[hybrid DFT (HSE06)] monoclinic HfO2, Al–S defect pair (Al_Hf–S_O) (remark: a level of Al_Hf–S_O may be missing): metastable trap level Et − Ev (+1/0) = 2.72 eV, metastable trap depth Ec − Et (+1/0) = 2.97 eV, metastable trap level Et − Ev (0/-1) = 1.75 eV, metastable trap depth Ec − Et (0/-1) = 3.94 eV
[DFT (r2SCAN)] monoclinic ZrO2 (P21/c), Ge on Zr's site next to a vacancy of Zr (remark: Ge_Zr–v_Zr(-6) may not be converged): metastable trap level Et − Ev (-5/-6) = 3.64 eV